Ga₂AlAsSe₃ in Cm was studied in PET-OMAD-S (machine-learned potential), where its volume of the conventional unit cell (14 atoms) equals 336.9 Å³.

Within GGA-PBEsol, CsRbS in P4/nmm is found to have a unit cell volume of 222.1 Å³, a number of atoms in the cell of 6 and a volume per atom of 37.01 Å³.

Within r²SCAN+rVV10, Rb2MnCl4 in I4/mmm is found to have a unit cell volume of 398.9 Å³ and a number of formula units Z of 2.

ScTiSnN in P-3m1 was studied in HSE, where its cell volume (Z = 2) equals 124.0 Å³ and its volume per atom equals 15.50 Å³.

WC-type HfS in P-6m2 was studied in GGA-PBEsol, where its unit-cell volume equals 33.42 Å³, its number of atoms in the cell equals 2 and its volume per atom equals 16.71 Å³.

YMgAl4 in F-43m was studied in OFR2, where its conventional cell volume (24 atoms) equals 459.3 Å³.

CuZn2AlS4 in Pmn21 was studied in r²SCAN, where its volume of the conventional unit cell equals 303.8 Å³, its number of atoms in the cell equals 16 and its volume per atom equals 18.99 Å³.

Y₂S₃ in Fddd was studied in r²SCAN, where its volume of the unit cell equals 2086 Å³ and its number of atoms in the cell equals 80.

Within SevenNet-0+D3(BJ) (machine-learned potential), CuAgIn₂S₄ in Ama2 is found to have a conventional cell volume (32 atoms) of 722.8 Å³.

Within MACE-MPA-0 (machine-learned potential), orthorhombic NiGe in Pnma is found to have a unit-cell volume of 109.7 Å³ and a number of atoms in the cell of 8.

ScIn2AlO6 in Cm was studied in GGA-PBE, where its unit-cell volume (20 atoms) equals 261.9 Å³.

Na₅WO₄N in Cmc2₁ was studied in r²SCAN+rVV10, where its volume of the conventional unit cell (Z = 4) equals 588.7 Å³ and its volume per atom equals 13.38 Å³.

Within PET-OMat-S (machine-learned potential), vacancy-ordered double perovskite Cs2HfBr6 in Fm-3m is found to have a unit-cell volume (36 atoms) of 1418 Å³ and a volume per atom of 39.38 Å³.

Ti₄CoIr₃Sb₄ in P4̄3m was studied in DFT-LDA, where its unit cell volume equals 214.6 Å³ and its number of formula units Z equals 1.

Within GGA-PBEsol, RhAl₂ in Fm3̄m is found to have a unit cell volume (Z = 4) of 197.0 Å³.

Ag₂H₂OS in Pm was studied in GGA-PBE, where its conventional cell volume (Z = 1) equals 93.09 Å³ and its volume per atom equals 15.51 Å³.

Within MEAM (force field), CoCu₄ in R3̄m is found to have a volume of the unit cell (hexagonal axes) of 175.5 Å³, a number of atoms in the cell of 15 and a volume per atom of 11.70 Å³.

Within GGA-PBE, BaSb₂ in P2₁/m is found to have a cell volume of 218.2 Å³ and a number of atoms in the cell of 6.

Li₂BaSbP in I4mm was studied in PET-OMat-S (machine-learned potential), where its volume of the conventional unit cell equals 239.3 Å³, its number of atoms in the cell equals 10 and its volume per atom equals 23.93 Å³.

Within PET-MAD-S 1.6+D3(BJ) (machine-learned potential), wurtzite AlN in P6₃mc is found to have a unit cell volume of 41.20 Å³, a number of atoms in the cell of 4 and a volume per atom of 10.30 Å³.

Pt₂TiO₆ in Pnma was studied in r²SCAN+U, where its volume of the conventional unit cell (36 atoms) equals 417.6 Å³ and its volume per atom equals 11.60 Å³.

CaZn₂SiGe in Cmcm was studied in DFT-LDA, where its cell volume V (Z = 4) equals 351.5 Å³.

Within PBE+D3(BJ), Ni₂SSe in P4mm is found to have a volume of the conventional unit cell of 65.86 Å³, a number of formula units Z of 1 and a volume per atom of 16.47 Å³.

Within HSE, SrPbAl₂O₆ in Fm3̄m is found to have a conventional cell volume of 422.9 Å³ and a number of atoms in the cell of 40.

MnNbBr6 in P-31m was studied in r²SCAN+U+rVV10, where its cell volume V equals 236.3 Å³ and its number of formula units Z equals 1.

Within GGA-PBE, KO3Br in R3m is found to have a volume of the unit cell (hexagonal axes, 15 atoms) of 277.0 Å³ and a volume per atom of 18.47 Å³.

NbMnFe₄ in P6̄m2 was studied in SevenNet-l3i5 (machine-learned potential), where its unit cell volume equals 151.3 Å³ and its number of formula units Z equals 2.

BaSe in P6₃/mmc was studied in GGA-PBEsol, where its volume of the conventional unit cell equals 138.6 Å³ and its number of atoms in the cell equals 4.

Within r²SCAN, YZrIr in Pnma is found to have a unit cell volume of 268.6 Å³ and a number of atoms in the cell of 12.

Within PBE+D3(BJ)+SOC, trigonal Te in P3₁21 is found to have a unit cell volume (3 atoms) of 98.23 Å³.

Within GGA-PBE, LaH₂ in Pnma is found to have a volume of the unit cell (Z = 4) of 166.3 Å³.

Within rMS-RPBEl, VCoGe in F-43m is found to have a unit cell volume (12 atoms) of 164.0 Å³.